DFT results

## tetragonal Rh2CoSb [I4/mmm]
r2SCAN meta-GGA results
formation energy per atom: -0.25 eV atom⁻¹

## rhombohedral MgCN2 [R-3m]
r2SCAN meta-GGA results
ion-clamped dielectric constant (r²SCAN): 3.22

## hexagonal LiBeAs [P-6m2]
DFT (PBEsol) results
formation energy per atom: 0.21 eV atom⁻¹

## clinoenstatite (MgSiO3), substitutional Ni impurity at the Mg site, Wyckoff position 4e at (0.25, 0.65, 0.47)
r2SCAN with HSE06 band edges results
remark: further charges may be stable
E(+2/+1) - E_VBM: 0.29 eV
E_CBM - E(+2/+1): 6.44 eV
E(+1/0) - E_VBM: 1.23 eV
E_CBM - E(+1/0): 5.49 eV
E(0/-2) - E_VBM: 6.33 eV
E_CBM - E(0/-2): 0.39 eV

## MgNiTi2O6 [R3], at 600 K
r2SCAN+U results
wavenumber below which vibrational modes carry 50% of the heat current: 86 cm^-1
wavenumber below which vibrational modes carry 90% of the heat current: 216 cm^-1

## tetragonal HfNi15Si4 [P4/mmm]
r2SCAN meta-GGA results
mean atoms-in-molecules (AIM) basin volume for Hf: 11.5 Å³
mean atoms-in-molecules (AIM) basin volume for Ni: 10.8 Å³
mean atoms-in-molecules (AIM) basin volume for Si: 10.9 Å³

## tetragonal LaAu4 [I4/mmm]
r2SCAN meta-GGA results
DOS(EF) (with SOC): 0.33 per eV per atom

## NaTiS2, (11-20) thin film, ca. 10 Å thick, outermost sodium exchanged for lithium
DFT (PBEsol) results
remark: doubtful
spin polarization around the Fermi energy: -10.05 %

## orthorhombic RaVSeS2 [Amm2]
HSE06 hybrid DFT results
calculated VBM–CBM gap: 0.00 eV

## gamma-BaP2O6, 600 K
r2SCAN meta-GGA results
CV/V: 2.52 MJ/(m³ K)

## AgScZr2 [P4mm]
DFT (PBEsol) results
formation energy per atom: -0.12 eV atom⁻¹

## monoclinic RbMoCl6 [C2/c]
r2SCAN+U+rVV10 shifted to the HSE06 gap results
refractive index along the c axis at 589 nm: 2.62
RI at 589 nm (along b): 2.72
n(589 nm) for E ⊥ bc: 3.00

## tetragonal ordered ZnSn0.5Si0.5As2 [I-4], substitutional P impurity at the Si site
HSE06 hybrid DFT results
E(+1/0) - E_VBM: 1.29 eV
E_CBM - E(+1/0): 0.08 eV

## trigonal LaZn2P2 [P-3m1]
r2SCAN meta-GGA results
interband imaginary permittivity ε″ at 3 eV: 14
interband imaginary permittivity ε″ at 5 eV: 14

## CaC2-type LuC2
HSEsol results
volume per atom: 12.5 Å³ per atom

## Ti6CN2 [P42/mnm], neutral Ti vacancy, site 8j at 0.3 0.3 0.33, Ti-rich
r2SCAN meta-GGA results
defect formation energy: 4.24 eV